Crystal, Space group, Case, Theory, Result
C6H15Cl3CuN2O, #33, at 0.5 GPa, CHGNet 0.3.0+D3(BJ) (machine-learned potential), lowest optical phonon at the zone centre (negative if imaginary) 26.52 cm⁻¹
MoCrN, #129, on the lattice of NbCrN, HSE06, lowest optical phonon at the zone centre (negative if imaginary) 85.94 cm⁻¹
Sc2AgF8, C2/m, -, HSE06, lowest optical phonon at the zone centre (negative if imaginary) 72.65 cm⁻¹
ScNi2Ge3, #139, -, PET-OMat-S (machine-learned potential), lowest optical phonon at the zone centre (negative if imaginary) 50.49 cm⁻¹
half-Heusler YNiBi, #216, -1% biaxial strain in the (001) plane, optB88-vdW, lowest optical phonon at the zone centre (negative if imaginary) 147.8 cm⁻¹
KIrS2, #164, -, optB88-vdW, lowest optical phonon at the zone centre (negative if imaginary) 105.3 cm⁻¹
beta-copper(I) tetraiodomercurate(II), -, +1.5% uniaxial strain along [001], LDA, lowest optical phonon at the zone centre (negative if imaginary) 39.47 cm⁻¹
Ag2ZnCl4, I-4, -, PBEsol, lowest optical phonon at the zone centre (negative if imaginary) 20.88 cm⁻¹; mean electronic relative permittivity 3.592; long-wavelength refractive index (mean over directions) 1.895; birefringence (extraordinary less ordinary index) -0.028